Computed values

formula, symmetry, theory, result
Mn6Bi3SeS2, C2/m, GGA-PBEsol, volume of the conventional unit cell (Z = 2) 430.3 Å³
CoSi, Fm-3m, GGA-PBEsol, conventional cell volume (8 atoms) 97.98 Å³